Computed values

Within r2SCAN+SOC, silver aluminum ditelluride [I-42d] is found to have a undoped Seebeck coefficient (a, 900 K) of -546 μV/K and a undoped Seebeck coefficient (c, 900 K) of -531 μV/K. Within r2SCAN+SOC, O6 Pt3 Zn1 [Cmmm] (remark: The undoped crystal's own electrons and holes change the coefficient by 10 μV/K or more up to 10¹⁹ per cm³ at 600 K and up to 10²⁰ at 900 K, and the second set's often at heavier doping and lower temperature too. Those values hang on the gap, and on giving electrons and holes the same relaxation time. r2SCAN usually makes a gap too narrow. HSE06 gives these bands a gap of 1.12 eV) is found to have a undoped Seebeck coefficient (a, 300 K) of -934 μV/K, a undoped Seebeck coefficient (a, 600 K) of -582 μV/K, a undoped Seebeck coefficient (a, 900 K) of -462 μV/K, a undoped Seebeck coefficient (b, 300 K) of -933 μV/K, a undoped Seebeck coefficient (b, 600 K) of -580 μV/K and a undoped Seebeck coefficient (b, 900 K) of -456 μV/K.